Computed values

Formula; Symmetry; Functional; Remark; Result
rhombohedral LaY2Cu2Al7; R-3m; DFT (r2SCAN); -; "energy above hull 0.0 meV/atom; cohesive energy 4.31 eV/atom; states at Fermi level 0.43 per eV per atom; unenhanced Sommerfeld coefficient 12.2 mJ/(mol K²); density 4.64 g/cm³"
orthorhombic TiCoSi; Pnma; DFT (r2SCAN); -; "energy above hull 0.0 meV/atom; cohesive energy 5.46 eV/atom; states at Fermi level 0.45 per eV per atom; unenhanced Sommerfeld coefficient 3.15 mJ/(mol K²); density 5.80 g/cm³"
a-Se50Te30Ge20; -; r²SCAN+rVV10; a learned potential made the glass; "vibrational entropy at 300 K 5.28 k_B per atom; zero-point energy 24.6 meV/atom"
Mg12RuIn6; R-3; DFT (r2SCAN); -; "energy above hull 47 meV/atom; cohesive energy 2.26 eV/atom; states at Fermi level 0.38 per eV per atom; unenhanced Sommerfeld coefficient 16.9 mJ/(mol K²); density 4.34 g/cm³"
rhombohedral ordered BaPd3Ga0.5Al0.5; R-3m; DFT (r2SCAN); -; "energy above hull 84 meV/atom; cohesive energy 4.17 eV/atom; states at Fermi level 0.09 per eV per atom; unenhanced Sommerfeld coefficient 1.05 mJ/(mol K²); density 7.66 g/cm³"
tetragonal Nb2Ru5SnB2; P4/mbm; DFT (r2SCAN); -; "energy above hull 0.0 meV/atom; cohesive energy 6.47 eV/atom; states at Fermi level 0.32 per eV per atom; unenhanced Sommerfeld coefficient 7.5 mJ/(mol K²); density 10.32 g/cm³; formation energy with spin-orbit coupling -0.467 eV/atom"
TiPtSi; P63mc; PBEsol+DMFT; -; electronic heat capacity coefficient γ 3.078 mJ/(mol K²)
a-Si0.83La0.17O0.82N0.73; -; r²SCAN+rVV10; a learned potential made the glass; "vibrational entropy at 300 K 1.68 k_B per atom; zero-point energy 99.7 meV/atom"
cubic ordered RuGa0.5Al0.5; Fm-3m; PBEsol+DMFT; -; electronic heat capacity coefficient γ 4.906 mJ/(mol K²)
tetragonal SrY2ZnO5; P4/ncc; PET-MAD, harmonic, on a structure that the potential relaxed and DFT didn't; -; "ratio of the lowest phonon gap's upper edge to its lower (1 if there is no gap) by a learned potential 1.15; zero-point energy by a learned potential 52.5 meV per atom; vibrational entropy at 298 K by a learned potential 222.3 J/(mol K)"
orthorhombic Mn5Rh6Ge; Immm; DFT (r2SCAN); -; "energy above hull 0.0 meV/atom; cohesive energy 4.90 eV/atom; states at Fermi level 0.43 per eV per atom; unenhanced Sommerfeld coefficient 12.2 mJ/(mol K²); density 9.58 g/cm³"
TiPt2S3Se3; Cm; PBEsol+DMFT; -; electronic heat capacity coefficient γ 0.639 mJ/(mol K²)